According to DFT-r2SCAN, HfCuGe (space group I4/mmm, tetragonal) has a volumetric mass density of 10.96 g/cm^3, a formation energy with respect to competing phases of -54 meV atom⁻¹, an E_coh of 5.26 eV/atom and a DOS at the Fermi level of 0.24 per eV per atom.
According to r2SCAN+rVV10, Al-doped SiO₂ glass (20 cation % Al) (remark: a learned potential made the glass) has a gravimetric density of 2.306 g/cm^3, a Young's modulus (Y) of 72.489 GPa, an average cation coordination number of 4.058, an average bond length of 1.650 Å and a per-atom formation energy of -2.997 eV/atom.
According to r2SCAN+rVV10, Dion–Jacobson layered perovskite CsLaNb₂O₇ has a volumetric mass density of 5.56 g/cm^3, a formation energy with respect to competing phases of 4 meV atom⁻¹ and an E_coh of 6.65 eV/atom.
At the DFT-r2SCAN level, AlB2-type LuB2 (space group P6/mmm) shows a volumetric mass density of 9.79 g/cm^3, a formation energy with respect to competing phases of -170 meV atom⁻¹, an E_coh of 6.34 eV/atom and a DOS at the Fermi level of 0.26 per eV per atom. Experiment gives it a density of 9.76 g/cm³ (hexagonal).
At the r2SCAN+rVV10 level, Ba₁₄.₉Zr₁₂.₉La₁₂.₅O₅₉.₆ glass (remark: a learned potential made the glass) shows a specific mass of 5.59 g/cm^3.
According to DFT-r2SCAN, YB₆ (space group Pm3̄m, cubic) has a volumetric mass density of 3.73 g/cm^3, a formation energy with respect to competing phases of 15 meV atom⁻¹ and a DOS at the Fermi level of 0.11 per eV per atom. Experimentally, it has a density of 3.7 g/cm³.
At the DFT-HSE06 level, CsHF2 (space group P63/mmc) shows a volumetric mass density of 2.991 g/cm^3, a mean nearest-neighbor separation of 1.608 Å, an a of 4.648 Å and a mean distance between the cesium site and the 6 closest atoms of 3.035 Å. Measurements on CsHF2 (tetragonal, I4/mcm) find a density of 3.86 g/cm³ (298 K).
According to DFT-r2SCAN, CdSSe2 (space group C2/m) has a volumetric mass density of 5.430 g/cm^3, a mean nearest-neighbor separation of 2.572 Å, an a of 7.565 Å, a unit-cell edge length b of 3.679 Å, a lattice parameter c of 7.603 Å and a β (conventional cell) of 119.1 °.
According to DFT-r2SCAN, BaWN₃ (space group P2₁/c, monoclinic) has a volumetric mass density of 7.19 g/cm^3, a formation energy with respect to competing phases of 37 meV atom⁻¹ and an E_coh of 5.67 eV/atom.
According to r2SCAN+U, Ca₂V₃O₈ (space group C2/m, monoclinic) has a volumetric mass density of 3.83 g/cm^3 and a formation energy with respect to competing phases of 23 meV atom⁻¹.
According to DFT-PBEsol, LaHfPt₂Ge₂ (space group P3̄m1, trigonal) has a volumetric mass density of 12.11 g/cm^3, a mean nearest-neighbor separation of 2.691 Å, an a of 4.353 Å, a lattice parameter c of 7.130 Å and a mean distance between the hafnium site and the 12 closest atoms of 2.901 Å.
According to DFT-r2SCAN, NaLiCuOF₂ (space group P1, triclinic) has a volumetric mass density of 3.77 g/cm^3, a formation energy with respect to competing phases of 57 meV atom⁻¹ and an E_coh of 4.10 eV/atom.